At the r2SCAN+rVV10 level, amorphous SiBAlON (18.7 at.% Si, 14.9 at.% B, 7.9 at.% Al, 32.2 at.% O and 26.3 at.% N) (remark: a learned potential made the glass) shows a mass density (ρ) of 2.596 g/cc, a Young modulus of 130 GPa, an average coordination number of the cations of 3.68, an average distance between bonded atoms of 1.636 Å and an energy of formation of -1.95 eV/atom. At the r2SCAN level, Rh₂Mg₂O₅ in No. 55 shows a calculated density of 6.19 g/cc and a cohesion energy of 4.95 eV/atom. According to r2SCAN, RbCr3O8 in C2/m has a calculated density of 3.28 g/cc and a cohesion energy of 4.89 eV/atom. At the rev-vdW-DF2 level, TlHSe in No. 6 shows a calculated density of 6.653 g/cc, an avg. NN distance rNN of 2.102 Å, a lattice parameter a of 4.042 Å, a cell length b of 4.532 Å, a lattice parameter c of 4.114 Å and a β (conventional cell) of 109.6 degrees. At the r2SCAN level, Al₃Co in No. 12 (NSP calculation) shows a calculated density of 4.07 g/cc, a cohesion energy of 4.24 eV/atom and a N(EF) of 0.239 per eV per atom. At the r2SCAN+rVV10 level, MoV₂Se₆ in No. 63 shows a calculated density of 6.02 g/cc, an E_hull (compound itself excluded from the hull) of 50 meV atom⁻¹, a cohesion energy of 4.34 eV/atom and a N(EF) of 0.20 per eV per atom. At the r2SCAN+rVV10 level, Ga₂PdZnTe₅ in No. 30 shows a calculated density of 6.03 g/cc, an E_hull (compound itself excluded from the hull) of 61 meV atom⁻¹ and a cohesion energy of 3.13 eV/atom. At the r2SCAN level, MoScO₂ in No. 194 shows a calculated density of 5.41 g/cc, an E_hull (compound itself excluded from the hull) of 324 meV atom⁻¹, a cohesion energy of 6.32 eV/atom and a N(EF) of 0.27 per eV per atom. At the r2SCAN+rVV10 level, amorphous Sb36Se64 (remark: a learned potential made the glass) shows a mass density (ρ) of 5.144 g/cc, a Young modulus of 18.5 GPa, an average distance between bonded atoms of 2.628 Å and an energy of formation of -0.155 eV/atom. At the r2SCAN level, IrBa₂ in No. 186 shows a calculated density of 5.862 g/cc, an avg. NN distance rNN of 3.050 Å, a lattice parameter a of 4.545 Å, a lattice parameter c of 14.78 Å and a mean Ir-site bond distance (CN = 6) of 3.051 Å. According to r2SCAN+rVV10, SnZr₂C MAX phase has a calculated density of 7.25 g/cc, an E_hull (compound itself excluded from the hull) of -16 meV atom⁻¹, a cohesion energy of 6.70 eV/atom and a N(EF) of 0.39 per eV per atom. Experimentally, it has a density of 7.16 g/cm³ (211 MAX phase, theoretical density from lattice parameters). At the r2SCAN level, IrZrMgCa₆ in No. 129 shows a calculated density of 2.89 g/cc, an E_hull (compound itself excluded from the hull) of 39 meV atom⁻¹, a cohesion energy of 3.20 eV/atom and a N(EF) of 0.83 per eV per atom. According to r2SCAN+rVV10, In₂HgSe₄ in No. 121 has a calculated density of 6.26 g/cc and a cohesion energy of 2.98 eV/atom. When In2HgSe4 (defect chalcopyrite, I-4) is measured, the density is 6.3 g/cm³. At the HSE06 level, BiTmO₃ in No. 148 shows a calculated density of 9.40 g/cc and an E_hull (compound itself excluded from the hull) of 76 meV atom⁻¹. At the r2SCAN level, BaTa2O6 in Fm-3m shows a calculated density of 7.78 g/cc, an E_hull (compound itself excluded from the hull) of 76 meV atom⁻¹ and a cohesion energy of 7.10 eV/atom. Experiment gives BaTa2O6 (hexagonal, P6/mmm) a density of 7.65 g/cm³ (experimental density). According to a learned potential, amorphous Ge–Si–Se (33 at.% Ge, 19 at.% Si and 48 at.% Se) has a mass density (ρ) of 3.997 g/cc, an atomic number density ρ0 of 35.809 atoms/nm³ and a ⟨r⟩ of 3.036. At the r2SCAN level, Ag₂RhLa₃ in No. 65 shows a calculated density of 7.88 g/cc. At the r2SCAN level, ZrOTe in No. 129 shows a calculated density of 6.28 g/cc, an E_hull (compound itself excluded from the hull) of 35 meV atom⁻¹ and a cohesion energy of 5.97 eV/atom. At the PBEsol level, Pt₂Rh₃Co₃ in No. 25 shows a calculated density of 13.97 g/cc, an avg. NN distance rNN of 2.612 Å, a lattice parameter a of 4.252 Å, a cell length b of 5.315 Å, a lattice parameter c of 4.606 Å and a mean Rh-site bond distance (CN = 12) of 2.642 Å. According to r2SCAN, Ga₃Pr₅ in No. 140 has a calculated density of 6.66 g/cc. According to r2SCAN, Al₂RhMn in No. 139 has a calculated density of 6.45 g/cc, an E_hull (compound itself excluded from the hull) of 52 meV atom⁻¹, a cohesion energy of 4.66 eV/atom and a N(EF) of 0.38 per eV per atom. At the r2SCAN level, Ga3AlSeTe2S3 in Cm shows a calculated density of 4.239 g/cc, an avg. NN distance rNN of 2.374 Å, a lattice parameter a of 13.30 Å, a cell length b of 3.854 Å, a lattice parameter c of 11.30 Å and a β (conventional cell) of 115.7 degrees. At the r2SCAN+rVV10 level, ZrY₂GeSe₆ in No. 166 shows a calculated density of 5.14 g/cc, an E_hull (compound itself excluded from the hull) of 105 meV atom⁻¹ and a cohesion energy of 5.00 eV/atom. According to r2SCAN+U+rVV10, MoW₂O₇ in No. 65 has a calculated density of 7.54 g/cc, an E_hull (compound itself excluded from the hull) of 227 meV atom⁻¹ and a N(EF) of 0.15 per eV per atom. At the HSE06 level, Sn₂ZrGeO₈ in No. 82 shows a calculated density of 6.779 g/cc, an avg. NN distance rNN of 1.918 Å, a lattice parameter a of 4.968 Å and an average distance from the Sn site to its first coordination shell of 2.115 Å. At the rev-vdW-DF2 level, Sb₂Te₅ in No. 164 shows a calculated density of 6.58 g/cc, an E_hull (compound itself excluded from the hull) of 135 meV atom⁻¹ and a N(EF) of 0.74 per eV per atom. According to r2SCAN, Hf5Ta2TlPbB10 in P3m1 has a calculated density of 12.33 g/cc, an E_hull (compound itself excluded from the hull) of 92 meV atom⁻¹, a cohesion energy of 6.82 eV/atom and a N(EF) of 0.21 per eV per atom. At the r2SCAN level, TcSnBi₁₄As₈S₁₂ in No. 156 shows a calculated density of 7.09 g/cc, an E_hull (compound itself excluded from the hull) of 103 meV atom⁻¹ and a cohesion energy of 2.95 eV/atom. At the r2SCAN level, UThO₄ in No. 123 shows a calculated density of 10.44 g/cc, an E_hull (compound itself excluded from the hull) of 27 meV atom⁻¹ and a cohesion energy of 7.71 eV/atom. At the r2SCAN level, CuGe₂As₃ in No. 9 shows a calculated density of 5.46 g/cc, an E_hull (compound itself excluded from the hull) of -12 meV atom⁻¹ and a cohesion energy of 3.44 eV/atom. According to r2SCAN+rVV10, keatite SiO₂ has a calculated density of 2.54 g/cc, an E_hull (compound itself excluded from the hull) of 17 meV atom⁻¹ and a cohesion energy of 6.54 eV/atom. As measured, SiO2 (hexagonal) has a density of 2650 kg/m³ (298 K). As measured, SiO2 (α) has a cohesive energy of 6.395 eV per atom (0 K, from formation enthalpies). At the r2SCAN+rVV10 level, In₄BiTe₃ in No. 166 shows a calculated density of 7.32 g/cc, an E_hull (compound itself excluded from the hull) of 41 meV atom⁻¹, a cohesion energy of 2.86 eV/atom and a N(EF) of 0.30 per eV per atom.